Computed values

When GaBAs2 (R3m, rhombohedral) (biaxially strained by +1.6% in the (0001) plane) is calculated with GLLB-SC, the theoretical smallest direct gap is 0.433 eV.